{"formula": "C17H12MnNO4", "sg": "P-1", "xc": "r²SCAN+rVV10", "Mn quadrupolar coupling constant C_Q (absolute value) [MHz]": 36.2, "highest Mn NQR frequency [MHz]": 10.1}
{"formula": "delafossite LaCuO2", "sg": "R-3m", "case": "O vacancy", "xc": "HSE06", "remark": "further charges may be stable", "trap level E_t − E_v (+/2+) [eV]": 1.35, "trap depth E_c − E_t (+/2+) [eV]": 2.52, "trap level E_t − E_v (0/+) [eV]": 1.74, "trap depth E_c − E_t (0/+) [eV]": 2.13}
{"formula": "SrCuMnTe3 (010) surface", "sg": "P2_1/m, no. 11", "case": "film thickness 8.3 Å", "xc": "HSE06", "work function [eV]": 4.80}
{"formula": "InSbTe2", "sg": "R3m, no. 160", "xc": "optB88-vdW", "remark": "doubtful: it includes the strain energy of another functional's geometry", "heat of formation [eV/atom]": -0.16}
{"formula": "RhZn3Ga", "sg": "P213", "xc": "r2SCAN", "Ga 4p electron count per atom (filled states)": 3.0, "mean energy of the filled gallium 4p states measured from the Fermi level [eV]": -4.28}
{"formula": "Ca2MnS3", "sg": "Pnma, no. 62", "xc": "r2SCAN", "elastic tensor component C44 [GPa]": 21.4, "elastic tensor component C55 [GPa]": 34.2, "elastic tensor component C66 [GPa]": 35.6}
{"formula": "TiNb3S6 (10-11) surface", "sg": "P6_322, no. 182", "case": "S termination above Nb, S, S, Nb, S and Ti", "xc": "r2SCAN", "work function [eV]": 4.22}
{"formula": "Mn3PtS8", "sg": "R-3m, no. 166", "xc": "r²SCAN+rVV10", "magnetization M [μB per atom]": 0.00}
{"formula": "Li3N", "sg": "P6/mmm", "xc": "r2SCAN", "remark": "has imaginary modes", "frequency of the highest polar LO mode [1/cm]": 745}
{"formula": "C in place of Si at the interface of NiSi(010) on Si(001)", "case": "1.69×10¹⁴ per cm²", "xc": "r2SCAN", "remark": "another sort of site lies lower; an idealized interface; this method failed its lab check", "ΔE vs. main interface site (Si site, Si interior) [eV]": 0.84, "E(Si site, 7th Si atomic layer) − E(main interface site) [eV]": 0.82, "substitutional impurity energy in the third atomic plane of silicon, referenced to the principal interface site [eV]": 0.67, "relative energy (Si site in the 2nd Si atomic layer vs. main interface site) [eV]": 0.81, "energy with respect to the main interfacial site when replacing Si in the first atomic layer of silicon [eV]": 0.74, "energy of an interstitial at the interface relative to the main interface site [eV]": -0.32}
{"formula": "HfNb2Mo3", "sg": "P4/mmm", "xc": "r2SCAN", "shear modulus G [GPa]": 50.5, "elastic modulus [GPa]": 140, "ν": 0.38, "mass density [g/cc]": 10.5, "inverse volume compressibility [GPa]": 198, "elastic anisotropy index Aᵁ": 0.95}
{"formula": "CaTe", "sg": "P6_3/mmc, no. 194", "case": "+1.5% [1-100] uniaxial strain, lateral dimensions fixed", "xc": "vdW-DF3-opt1", "strain-induced change in total energy [meV atom⁻¹]": 1.478, "stress along the uniaxial loading direction (positive for tension) [GPa]": 0.998}
{"formula": "ScNiRu2Ga4", "sg": "R-3m, no. 166", "xc": "r2SCAN", "plasma frequency [eV]": 3.23, "Fermi velocity v_F (rms) [×10⁵ m/s]": 4.67, "interconnect figure of merit ρλ [×10⁻¹⁶ Ω m²]": 25.4, "smallest intraband plasma frequency [eV]": 2.42, "highest plasma frequency ω_p in any direction [eV]": 3.57, "resistivity–mean free path product along the best axis [×10⁻¹⁶ Ω m²]": 21.1}
{"formula": "CaMg5In6", "sg": "Immm, no. 71", "xc": "r2SCAN", "average volume per atom [A^3/atom]": 23.6}
{"formula": "Pr4SmN5", "sg": "I4", "xc": "r2SCAN", "remark": "4f levels left out", "energy above hull (E_hull) [meV atom⁻¹]": 5, "mass density [g/cc]": 7.46}
{"formula": "CuGaTeSe", "sg": "Cc, no. 9", "case": "600 K", "xc": "r²SCAN+rVV10", "κ_L along a [W/m·K]": 3.9, "lattice thermal conductivity along [010] [W/m·K]": 3.7, "lattice thermal conductivity along the c axis [W/m·K]": 4.1}